Simulation summary

Q: What does r2SCAN give for Ac$_3$AsPm$_2$S$_3$ (P3m1) (remark: 4f moments left out; the magnetic order is undecided)?
A: The largest atomic moment is 0.16 μB, the magnetisation is 0.06 T, the size of the spin polarisation at Fermi level is 5 % and the lead of parallel spins over the best other order is -1 meV per magnetic atom.

Q: What does r²SCAN+U give for Tl2AlCrF6 (I4/mmm)?
A: The largest atomic moment is 3.48 μB, the magnetisation is 0.00 T and the lead of parallel spins over the best other order is -20 meV per magnetic atom.

Task: estimate the r2SCAN result for AuGeSr (P6$_3$/mmc).
Answer: largest atomic moment 0.08 μB, magnetisation 0.04 T, size of the spin polarisation at Fermi level 48 % and lead of parallel spins over the best other order 10.6 meV per magnetic atom

Task: estimate the r2SCAN result for CuHfLi$_2$O$_4$ (Imm2).
Answer: largest atomic moment 0.53 μB, magnetisation 0.00 T and lead of parallel spins over the best other order -84 meV per magnetic atom

Task: estimate the r2SCAN result for Fe$_2$Ir$_4$Mn (I4/mmm).
Answer: largest atomic moment 3.53 μB, magnetisation 0.00 T, size of the spin polarisation at Fermi level 0.0 % and lead of parallel spins over the best other order -204 meV per magnetic atom

Task: estimate the r²SCAN+U result for Ca4VO5 (R-3m).
Answer: largest atomic moment 2.23 μB, magnetisation 0.00 T and lead of parallel spins over the best other order -179 meV per magnetic atom

Q: What does r²SCAN+U+rVV10 give for Br$_4$CoCr (P2$_1$2$_1$2)?
A: The largest atomic moment is 3.56 μB, the magnetisation is 0.00 T and the lead of parallel spins over the best other order is -32 meV per magnetic atom.

Q: What does r2SCAN give for V2BrCl3 (R-3m)?
A: The largest atomic moment is 2.46 μB, the magnetisation is 0.00 T and the lead of parallel spins over the best other order is -33 meV per magnetic atom.